Calculated properties

Formula, Symmetry, Functional, Remark, Result
monoclinic Fe₃Ni₅B₄, Pm, LDA, another spin order may be lower, net magnetic moment 5.73 μB/formula unit
KNaLaNbO5, P4/nmm, r²SCAN+rVV10, -, total spin moment 0.00 μB per formula unit
hexagonal Ti₂SiC, P6₃/mmc, r²SCAN+rVV10, -, total magnetic moment 0.00 μB per formula unit
tetragonal Y₂ScRu₂, I4/mmm, r²SCAN, -, total spin moment 0.00 μB per formula unit